Computed values

BaPtAl3 [I4mm] | r²SCAN with the coupling to phonons | Sommerfeld coefficient γ in r2SCAN 8.54 mJ/(mol K²)